According to PBEsol, Rb2MgCdAs2 [P-4m2] has a lowest optical phonon at the zone centre (negative if imaginary) of 68.70 cm⁻¹, a mean lattice thermal conductivity at 300 K of 2.362 W/(m K), a lattice thermal conductivity across the c axis at 300 K of 3.044 W/(m K), a lattice thermal conductivity along the c axis at 300 K of 0.999 W/(m K) and a mean lattice thermal conductivity at 300 K with a single isotope of each element of 2.379 W/(m K).

According to r2SCAN with HSE06 band edges, a vacant sulfur site in monoclinic ordered CuGaTe0.5S1.5 [No. 5] (Wyckoff 4c, x = 0.25, y = 0.28, z = 0.75, in the chemical potential limit that most favors the defect) (remark: further charges may be stable) has a formation energy with Fermi level at valence band top (charge 0) of 1.54 eV, a formation energy with Fermi level at valence band top (charge -1) of 2.90 eV and a formation energy with Fermi level at valence band top (charge -2) of 4.31 eV.